crystal; space group; system; theory; cleaving energy [J m-2]
germanium(II) oxide; P4/nmm; freestanding sheet, 2 layers thick; rev-vdW-DF2; 0.50